Calculated properties

Compound	Space group	System	Functional	Remark	Result	lab value
tetragonal CuBS2	I-42d, #122	chromium atom occupying a copper lattice site (Cr_Cu), defect formation energy minimized over growth conditions	r²SCAN with HSE06 band edges	-	formation energy at the VBM for charge state +1 0.98 eV; formation energy at the VBM for charge state 0 2.23 eV; formation energy at the VBM for charge state -2 8.13 eV	-
stannite Cu2ZnSiTe4	I-42m, #121	-	an optimally tuned hybrid with spin-orbit coupling	-	computed band-gap energy 0.96 eV	band gap = 1.47 eV (stannite, 300 K, direct)
fcc calcium	-	-	RPBE	-	C33 21.0 GPa; C44 13.9 GPa; C66 13.9 GPa	C44 = 16 GPa
tetragonal FePt2Hg	P4/mmm, #123	-	WC	doubtful: it includes the strain energy of another functional's geometry	formation enthalpy -0.25 eV atom⁻¹	-
cubic Sc3Ga5O12	Ia-3d, #230	silicon atom occupying a gallium lattice site (Si_Ga), 24d: 0.38, 0, 0.25	r²SCAN with HSE06 band edges	further charges may be stable	(+/0) donor level above the valence band 4.97 eV; (+/0) donor level below the conduction band 0.47 eV	-
Ca2YAsSe2	Immm	-	r²SCAN+rVV10	-	net magnetic moment μ 0.00 Bohr magnetons per atom	-
AgTiVO5	C2/c	-	r²SCAN shifted to the HSE06 gap	-	energy at which direct absorption first reaches 1 per micrometre 3.08 eV; computed absorption threshold measured from the band-gap energy 0.31 eV; energy at which direct absorption first reaches 10 per micrometre 3.34 eV; 589 nm absorption coefficient due to k-conserving transitions 0.00 per μm; maximum theoretical PV efficiency for a 0.5-micrometer-thick absorber (direct absorption only) 4.1 %	-
Zr2Rh	I4/mmm	-	r2SCAN	-	shear modulus 54.2 GPa; Young's modulus 144 GPa; transverse contraction ratio 0.33; D_calc 8.20 g/cc; bulk modulus under hydrostatic loading 141 GPa; universal elastic anisotropy (A_U) 0.09	-
tetragonal MgLa2TlN	P4/mmm, #123	-	HISS	-	computed band-gap energy 0.00 eV	-
trigonal TlCdCrCl6	P312, #149	neutral chlorine vacancy (V_Cl), 27-atom supercell	PBEsol+DMFT	-	max. long-lived d moment (PM state) 3.978 μB; max. instantaneous d moment 4.038 μB	-
hexagonal CaLaNi4Ge2	P-6m2, #187	-	r2SCAN	-	formation enthalpy -0.50 eV atom⁻¹	-
trigonal AgSnGaF6	P3, #143	biaxially strained by +3% in the (0001) plane, cell otherwise fixed	PBEsol	-	lowest ω_opt(Γ) (< 0 if imaginary) 66.43 cm⁻¹; mean electronic dielectric constant ε_∞ 3.120; long-wavelength refractive index n_∞ averaged over polarisation directions 1.766; Δn (n_e − n_o) -0.108	-
fcc nickel	Fm-3m, #225	nickel-vacancy-assisted migration of nickel-site tungsten	r2SCAN	-	3D migration energy barrier E_m 1.41 eV; peak energy of the highest guest-atom jump 1.41 eV; activation energy for diffusion 2.85 eV; E_f^vac 1.52 eV; dopant–vacancy binding energy (positive for a bound pair) 0.07 eV	Ni (Fm-3m): activation energy of diffusion = 299 kJ/mol, or 3.1 eV (for W)
AgSn4Se5	I4/m	-	r²SCAN+rVV10	-	shear modulus 22.7 GPa; Young's modulus 60.5 GPa; transverse contraction ratio 0.33; D_calc 6.46 g/cc; bulk modulus under hydrostatic loading 60.1 GPa; universal elastic anisotropy (A_U) 1.4	-
LaYAl	P-6m2	-	r2SCAN	-	nearest-neighbour Y–Al distance 3.13 Å; La–La nearest-neighbor distance 3.19 Å	-
orthorhombic indium monosulfide (InS)	Pnnm, #58	(001) biaxial strain, ε = -0.5%	PBEsol	-	lowest ω_opt(Γ) (< 0 if imaginary) 39.82 cm⁻¹; mean electronic dielectric constant ε_∞ 10.64; long-wavelength refractive index n_∞ averaged over polarisation directions 3.262	-